Within r²SCAN+DMFT at 600 K with a fixed double counting, AlMn4Ti5 in #123 (double counting: fixed, bands: r2scan, kelvin: 600) is found to have a magnetic-ion character at the poorer band edge in DMFT, set to 0 if gapless or if a wide band determines the gap of 0.00 %.
AlFe5Ga2 in #139 was studied in PBEsol+DMFT at 600 K with a fixed double counting, where its magnetic-ion character at the poorer band edge in DMFT, set to 0 if gapless or if a wide band determines the gap equals 0.00 % and its mean long-time local moment on iron in dynamical mean-field theory equals 1.52 μB.
CoFe in #166 (double counting: fixed, bands: pbesol, kelvin: 600) was studied in PBEsol+DMFT at 600 K with a fixed double counting, where its magnetic-ion character at the poorer band edge in DMFT, set to 0 if gapless or if a wide band determines the gap equals 0.00 %.
Within PBEsol+DMFT at 600 K with a fixed double counting, GaHfPd6 in #123 is found to have a magnetic-ion character at the poorer band edge in DMFT, set to 0 if gapless or if a wide band determines the gap of 0.00 %.